## orthorhombic Al5PdNiSr (Imm2, #44)
r2SCAN results
volume of the conventional unit cell: 290.4 Å³
number of atoms in the cell: 16